We ran r2SCAN+rVV10 on hexagonal BN(0001) on top of SrMg₂Bi₂(101̄1) and found that its ideal work of separation is 0.297 J/m2, its shortest nearest-neighbor distance across the interface is 2.92 Å and its interface dipole Δ is -0.731 eV. When SrZn₂SnGe [I4mm, No. 107] is calculated with LDA, the density of states within about 0.2 eV of the Fermi energy is 0.253 states/eV per atom. We ran HSE06 on a Hf_Al-Si_Al pair in α-Al₂O₃ [R3̄c, No. 167] and found that its metastable E(+2/+1) - E_VBM is 6.11 eV, its metastable E_CBM - E(+2/+1) is 2.00 eV, its metastable E(+1/0) - E_VBM is 4.82 eV, its metastable E_CBM - E(+1/0) is 3.28 eV, its metastable E(0/-1) - E_VBM is 7.78 eV and its metastable E_CBM - E(0/-1) is 0.33 eV. When TiTa₄W₅ [P4/mmm, No. 123] is calculated with r²SCAN, the orbital-resolved DOS at EF for Ti 3d (eV⁻¹ per Ti atom) is 1.15, the orbital-resolved DOS at EF for Ta 5d (eV⁻¹ per Ta atom) is 0.55 and the orbital-resolved DOS at EF for W 5d (eV⁻¹ per W atom) is 0.94. When In_Sn in MgGa₂SnN₄ [I4̄2m, No. 121] (site fraction 1/4) is calculated with PBEsol (remark: doubtful), the net magnetic moment of the simulation cell (spin only) is 0.355 μB and the largest local magnetic moment (spin contribution) is 0.060 μB. When K2Tl2CrCl6 [C2/m] is calculated with r2SCAN+U+rVV10, the electron density-of-states effective mass is 2.1 m0, the 300 K effective density of conduction-band states NC is 7.8e+19 cm⁻³, the splitting between the lowest CB and the next like-spin CB is 0.93 eV, the energy of the opposite-spin conduction band minimum above the CBM is 0.89 eV, the effective hole mass is 33 m0 and the valence-band density-of-states effective mass is 10 m0. When Ag₃CrO₄F [P4̄3m, No. 215] is calculated with r²SCAN, the shear modulus is 6.3 GPa, the Young modulus is 18.3 GPa, the Poisson's ratio σ is 0.46, the density ρ is 5.97 g/cm3, the bulk modulus (K) is 76.4 GPa and the universal anisotropic index is 0.43. We ran r2SCAN+rVV10 on K₄Sm₃NpS₈ [R3̄m, No. 166] and found that its cell volume per atom is 27 Å³/atom.